Simulation summary

When tetragonal Ca4Sb2O(001)/cubic GaN(110) is calculated with r²SCAN+rVV10 with HSE06 band edges, the valence-band edge of Ca4Sb2O above that of GaN is 1.91 eV and the conduction-band edge of Ca4Sb2O above that of GaN is 0.27 eV. When Fe2O9S2 (Cmce) is calculated with r²SCAN+U, the mass per unit volume is 3.31 g/cm³ and the signed distance to the hull of all other phases (positive above) is 36 meV atom⁻¹. When holes in ZnC2O4N4H6 (Pc) is calculated with HSE06 + spin-orbit coupling, the peak thermoelectric power factor per relaxation time at 300 K is 19 ×10¹⁰ W/(m K² s), the peak thermoelectric power factor per relaxation time at 600 K is 30 ×10¹⁰ W/(m K² s) and the peak thermoelectric power factor per relaxation time at 900 K is 31 ×10¹⁰ W/(m K² s). We ran HSE06 hybrid DFT on a neutral missing O atom (VO) in AlAsCaO (P63mc) (32-atom cell, from the pure elements) (remark: doubtful: it includes the strain energy of another functional's geometry) and found that its defect formation enthalpy ΔH_f is 5.69 eV. When rubidium magnesium niobium fluoride (Rb2Mg3NbF12) (R-3m) is calculated with r2SCAN meta-GGA, the computed bandgap energy is 1.10 eV. When COZr2 (C2/c) is calculated with r2SCAN meta-GGA, the ħω_p is 4.93 eV, the root-mean-square Fermi velocity is 6.29 ×10⁵ m/s, the ρ_0λ product is 13.9 ×10⁻¹⁶ Ω m², the minimum unscreened plasma frequency is 3.20 eV, the largest intraband plasma frequency is 6.09 eV and the electrical resistivity times electron mean free path (ρ·λ) for transport along the best axis is 10.0 ×10⁻¹⁶ Ω m². We ran r2SCAN meta-GGA on lanthanum nickel phosphide (La3Ni4P4) (Immm) and found that its bare intraband plasma frequency ħω_p is 2.40 eV, its smallest principal value of unscreened ħω_p is 1.28 eV, its lowest plasmon excitation energy is 15.81 eV, its total solar absorptance of an opaque surface is 52 %, its visible light transmittance of a 10 nm film is 33 % and its hyperbolic spectral bandwidth Δ(ħω) is 0.02 eV. We ran r2SCAN meta-GGA on InSnTaO6 (P312) and found that its heat of formation is -2.25 eV atom⁻¹. When the N–Y complex (NO–YZr) in zirconium orthosilicate (I41/amd) is calculated with r2SCAN meta-GGA, the E_rel (lowest found at r = 4.06 Å, q = -2, zero at the nearest pair) is -0.44 eV, the E_rel (lowest found at r = 4.25 Å, q = -2, zero at the nearest pair) is -0.40 eV, the E_rel (lowest found at r = 4.37 Å, q = -2, zero at the nearest pair) is -0.46 eV, the E_rel (lowest found at r = 4.55 Å, q = -2, zero at the nearest pair) is -0.32 eV and the E_rel (lowest found at r = 4.91 Å, q = -2, zero at the nearest pair) is -0.41 eV. We ran MACE-MPA-0 (machine-learned potential) on SSeTa (R3m) (R3m order with 40% unlike pairs) (remark: doubtful: it includes the strain energy of another functional's geometry) and found that its energy difference ΔE with respect to the R3m arrangement having 15% dissimilar-atom pairs is -10.55 meV atom⁻¹. We ran r2SCAN meta-GGA on Nb2Cr3Ru intermetallic (P63/mmc) and found that its heat of formation is 0.04 eV atom⁻¹. When Mo4O24P7 (P-1) is calculated with HSE06 hybrid DFT, the maximum absolute site-projected moment within Mo spheres is 1.68 Bohr magnetons. When thorium vanadium boride (ThVB4) (Cmmm) is calculated with r2SCAN meta-GGA, the Im ε_inter at ħω = 0.5 eV is 39, the Im ε_inter at ħω = 0.75 eV is 36, the Im ε_inter at ħω = 1 eV is 24, the Im ε_inter at ħω = 1.25 eV is 25, the Im ε_inter at ħω = 1.5 eV is 18 and the Im ε_inter at ħω = 2 eV is 15. When Sc2Al2Ge2C (I4/mmm) is calculated with r2SCAN meta-GGA, the V_zz(C) is -1.47 ×10²¹ V/m² and the C-site field-gradient asymmetry parameter is 0.00. When rubidium manganese oxide (Rb3MnO3) (P21/c) is calculated with r²SCAN+U, the 46 component of the elastic stiffness tensor in Voigt notation is 2.4 GPa. When dinickel germanide (P4/nmm) is calculated with r2SCAN meta-GGA, the reflectivity at 450 nm is 48 %, the reflectivity at 550 nm is 60 %, the reflectivity at 633 nm is 60 % and the reflectivity at 650 nm is 60 %. We ran r²SCAN + spin-orbit coupling on Cd2HgSeTe2 (Cmc21) (remark: The undoped crystal's own electrons and holes change the coefficient by 10 μV/K or more up to 10¹⁸ per cm³ at 600 K and up to 10¹⁹ at 900 K, and the second set's often at heavier doping and lower temperature too. Those values, of which some even have their sign reversed, hang on the gap, and on giving electrons and holes the same relaxation time. r2SCAN usually makes a gap too narrow. HSE06 gives these bands a gap of 0.78 eV) and found that its undoped thermopower at 300 K with ∇T along c is -657 μV K⁻¹, its undoped thermopower at 600 K with ∇T along c is -323 μV K⁻¹ and its undoped thermopower at 900 K with ∇T along c is -220 μV K⁻¹. When silicon ditelluride (I-42d) is calculated with HSE06 + spin-orbit coupling, the intrinsic electrical conductivity in the a direction divided by the relaxation time at 900 K is 0.0010 ×10¹⁸ per Ω m s and the c-axis electrical conductivity per relaxation time σ/τ of the undoped material at 900 K is 0.0013 ×10¹⁸ per Ω m s. When AgCuGaInTe4 (I-4) is calculated with r2SCAN meta-GGA, the bulk elastic modulus is 48 GPa. We ran DFT-LDA on TlCuHfSe3 (Cmcm) (remark: doubtful: it includes the strain energy of another functional's geometry) and found that its heat of formation is -0.84 eV atom⁻¹. We ran r²SCAN+rVV10 on Ba2TeSe (R-3m) (at 600 K) and found that its frequency at which the normalised accumulated lattice thermal conductivity reaches 50% is 49 1/cm and its frequency at which the normalised accumulated lattice thermal conductivity reaches 90% is 86 1/cm. When Gd2S2Te (P-3m1) is calculated with r²SCAN+rVV10, the average on-site force constant of Gd is 120 N/m, the average on-site force constant of Te is 68 N/m and the average on-site force constant of S is 119 N/m. We ran r²SCAN with HSE06 band edges on interstitial N in Mg2NbN3 (C2/c) (in the growth that favours it most) and found that its formation energy for E_F in the middle of the band gap is 4.18 eV. When ordered Hg2GaTe3I0.5Br0.5 (Pm) is calculated with r²SCAN+rVV10, the volume is 34.4 Å³ per atom.